DFT (LDA) gives rhombohedral As4Se3 (R-3m, No. 166) (at 4.5 GPa) a minimum optical phonon frequency ω_min at the Γ point (imaginary modes negative) of 60.87 cm⁻¹.
hybrid DFT (HSE06) predicts that orthorhombic AgPt3 (Cmmm, No. 65) has a minimum optical phonon frequency ω_min at the Γ point (imaginary modes negative) of 86.98 cm⁻¹.
r²SCAN+D3(BJ) predicts that α-oxygen (O) has a minimum optical phonon frequency ω_min at the Γ point (imaginary modes negative) of 119.1 cm⁻¹.
DFT (r2SCAN) gives tetragonal Co2NbRu (P4/mmm, No. 123) (+4.5% shear strain between [001] and [110]) a minimum optical phonon frequency ω_min at the Γ point (imaginary modes negative) of 159.6 cm⁻¹.
hybrid DFT (HSE06) predicts that hexagonal Si2Y (P6/mmm, No. 191) (+1.2% shear strain between [0001] and [1-100]) has a minimum optical phonon frequency ω_min at the Γ point (imaginary modes negative) of 119.9 cm⁻¹.
HISS predicts that KHCl2 (R-3m) has a minimum optical phonon frequency ω_min at the Γ point (imaginary modes negative) of -152.0 cm⁻¹.
DFT (r2SCAN) gives Ag3NbSeTe3 (R3m) a minimum optical phonon frequency ω_min at the Γ point (imaginary modes negative) of 41.60 cm⁻¹.
DFT (r2SCAN) gives TaNb2N3 (Imm2) a minimum optical phonon frequency ω_min at the Γ point (imaginary modes negative) of 93.52 cm⁻¹.
DFT (r2SCAN) predicts that SrAuSeF (P4/nmm) has a minimum optical phonon frequency ω_min at the Γ point (imaginary modes negative) of -80.76 cm⁻¹.
EAM (force field) predicts that trigonal Al2Fe7 (P-3m1, No. 164) (+3.6% biaxial strain in the (0001) plane, other dimensions held) has a minimum optical phonon frequency ω_min at the Γ point (imaginary modes negative) of 105.5 cm⁻¹.
r²SCAN+rVV10 gives trigonal Hf3PtS3Se5 (P3m1, No. 156) (+1% biaxial strain in the (0001) plane) a minimum optical phonon frequency ω_min at the Γ point (imaginary modes negative) of 16.38 cm⁻¹.
hybrid DFT (HSE06) predicts that ScNbMoGa (P4mm) (+1% biaxial strain in the (110) plane) has a minimum optical phonon frequency ω_min at the Γ point (imaginary modes negative) of 76.31 cm⁻¹.
DFT (r2SCAN) gives Y2HfO5 (C2/c) a minimum optical phonon frequency ω_min at the Γ point (imaginary modes negative) of 96.92 cm⁻¹, a relative permittivity εr (electronic contribution, averaged over directions) of 3.926 and an orientationally averaged refractive index in the long-wavelength limit of 1.982.
DFT (r2SCAN) predicts that CdMg4S4Se (I-4m2) (-4.5% biaxial strain in the (110) plane, other dimensions held) has a minimum optical phonon frequency ω_min at the Γ point (imaginary modes negative) of 46.01 cm⁻¹, a relative permittivity εr (electronic contribution, averaged over directions) of 4.205 and an orientationally averaged refractive index in the long-wavelength limit of 2.051.
DFT (PBEsol) predicts that hexagonal CuGaHf (P-6m2, No. 187) has a minimum optical phonon frequency ω_min at the Γ point (imaginary modes negative) of 118.6 cm⁻¹, a phonon-induced electrical resistivity parallel to the basal plane at 300 K of 18.71 uOhm cm, a phonon-induced electrical resistivity in the c direction at 300 K of 44.97 uOhm cm, an EPC constant λ of 0.160 and an electronic MFP λe (T = 300 K) of 14.16 nm.
DFT (PBEsol) gives triclinic S8Sc3Y (P1, No. 1) a minimum optical phonon frequency ω_min at the Γ point (imaginary modes negative) of 83.12 cm⁻¹, a relative permittivity εr (electronic contribution, averaged over directions) of 8.891 and an orientationally averaged refractive index in the long-wavelength limit of 2.982.
DFT (LDA) gives β1-Ni3Si a minimum optical phonon frequency ω_min at the Γ point (imaginary modes negative) of 212.2 cm⁻¹.
DFT (r2SCAN) gives triclinic Ge4P4Ru (P1, No. 1) (+1.5% biaxial strain in the (001) plane) a minimum optical phonon frequency ω_min at the Γ point (imaginary modes negative) of 137.8 cm⁻¹.
MACE-MPA-0 (machine-learned potential) predicts that monoclinic CrFe3V8 (C2/m, No. 12) has a minimum optical phonon frequency ω_min at the Γ point (imaginary modes negative) of 133.0 cm⁻¹.
rev-vdW-DF2 predicts that rhombohedral AsB3N2 (R32, No. 155) has a minimum optical phonon frequency ω_min at the Γ point (imaginary modes negative) of 20.51 cm⁻¹.
rVV10 predicts that monoclinic Cl6Ge2Sr (C2/m, No. 12) has a minimum optical phonon frequency ω_min at the Γ point (imaginary modes negative) of -59.37 cm⁻¹.
rev-vdW-DF2 predicts that Tl2O (P-3m1) has a minimum optical phonon frequency ω_min at the Γ point (imaginary modes negative) of 44.05 cm⁻¹.
hybrid DFT (HSE06) gives tetragonal AlMnMo (I4mm, No. 107) a minimum optical phonon frequency ω_min at the Γ point (imaginary modes negative) of 232.8 cm⁻¹.
GFN1-xTB (tight binding) gives orthorhombic Al3As2BP2 (Pmm2, No. 25) a minimum optical phonon frequency ω_min at the Γ point (imaginary modes negative) of 28.61 cm⁻¹.